Simulation summary

compound & symmetry & functional & remark & result \\
\hline
pyrochlore yttrium hafnate & No. 227 & DFT-r2SCAN & - & theoretical density 7.51 g cm⁻³; formation energy with respect to competing phases 34 meV/atom; cohesive energy of the solid 7.55 eV per atom \\
As11Te59Se30 glass & - & r2SCAN+rVV10 & a learned potential made the glass & mass per unit volume 5.24 g cm⁻³ \\